{"formula": "zinc-blende BeS", "sg": "F-43m, cubic", "xc": "time-dependent LDA", "main peak position of the TDDFT energy-loss function [eV]": 21.6}